DFT results

We ran r2SCAN with HSE06's shift on melt-quenched amorphous Si22.5Al15.7O48.2N13.6 (remark: a learned potential made the glass) and found that its theoretical band gap energy by the Tauc method is 5.685 eV and its refractive index n at λ = 633 nm is 1.663. When amorphous Sn79Si14Ga7 oxide is calculated with r2SCAN with HSE06's shift (remark: a learned potential made the glass), the theoretical band gap energy by the Tauc method is 2.519 eV and the refractive index n at λ = 633 nm is 1.979. We ran r2SCAN with HSE06's shift on amorphous Ge46S35Se19 (remark: a learned potential made the glass; this method failed a lab check: Tauc gap, between like materials) and found that its theoretical band gap energy by the Tauc method is 1.101 eV. When melt-quenched amorphous hafnium tantalum lanthanum scandium oxide (Hf0.63Ta0.16La0.14Sc0.07O1.975) is calculated with r2SCAN with HSE06's shift (remark: a learned potential made the glass), the theoretical band gap energy by the Tauc method is 5.037 eV and the refractive index n at λ = 633 nm is 2.101. When melt-quenched amorphous silicon phosphorus lithium zirconium oxide (Si0.68P0.15Li0.09Zr0.08O1.94) is calculated with r2SCAN with HSE06's shift (remark: a learned potential made the glass), the theoretical band gap energy by the Tauc method is 6.379 eV and the refractive index n at λ = 633 nm is 1.525. When melt-quenched amorphous silicon aluminum phosphorus oxide (Si0.63Al0.21P0.16O1.975) is calculated with r2SCAN with HSE06's shift (remark: a learned potential made the glass), the theoretical band gap energy by the Tauc method is 7.208 eV and the refractive index n at λ = 633 nm is 1.473. We ran r2SCAN with HSE06's shift on melt-quenched amorphous As-S-In (38 at.% S and 18 at.% In, balance As) (remark: a learned potential made the glass; this method failed a lab check: Tauc gap, between like materials) and found that its theoretical band gap energy by the Tauc method is 1.307 eV. When melt-quenched amorphous hafnium lanthanum oxide (Hf0.54La0.46O1.77) is calculated with r2SCAN with HSE06's shift (remark: a learned potential made the glass), the theoretical band gap energy by the Tauc method is 5.432 eV and the refractive index n at λ = 633 nm is 2.057. We ran r2SCAN with HSE06's shift on melt-quenched amorphous S-Ge-Si (23 at.% Ge and 10 at.% Si, balance S) (remark: a learned potential made the glass; this method failed a lab check: Tauc gap, between like materials) and found that its theoretical band gap energy by the Tauc method is 2.356 eV. When amorphous Si71B13Al8Sr8 oxynitride with 62% N is calculated with r2SCAN with HSE06's shift (remark: a learned potential made the glass), the theoretical band gap energy by the Tauc method is 4.670 eV and the refractive index n at λ = 633 nm is 1.836. When amorphous As32Ge18Se31S19 is calculated with r2SCAN with HSE06's shift (remark: a learned potential made the glass; this method failed a lab check: Tauc gap, between like materials), the theoretical band gap energy by the Tauc method is 1.569 eV. We ran r2SCAN with HSE06's shift on melt-quenched amorphous aluminum hafnium oxide (Al0.51Hf0.49O1.745) (remark: a learned potential made the glass) and found that its theoretical band gap energy by the Tauc method is 5.639 eV and its refractive index n at λ = 633 nm is 1.910. When melt-quenched amorphous La22.8Zr15.4Y3.3O35.7N22.8 is calculated with r2SCAN with HSE06's shift (remark: a learned potential made the glass), the theoretical band gap energy by the Tauc method is 3.171 eV and the refractive index n at λ = 633 nm is 2.390. We ran r2SCAN with HSE06's shift on amorphous Si15Ge12Se73 (remark: a learned potential made the glass; this method failed a lab check: Tauc gap, between like materials) and found that its theoretical band gap energy by the Tauc method is 1.600 eV. When melt-quenched amorphous hafnium aluminum oxide (Hf0.69Al0.31O1.845) is calculated with r2SCAN with HSE06's shift (remark: a learned potential made the glass), the theoretical band gap energy by the Tauc method is 5.648 eV and the refractive index n at λ = 633 nm is 1.993. When melt-quenched amorphous Se-Ge-Te (35 at.% Ge and 29 at.% Te, balance Se) is calculated with r2SCAN with HSE06's shift (remark: a learned potential made the glass; this method failed a lab check: Tauc gap, between like materials), the theoretical band gap energy by the Tauc method is 0.915 eV.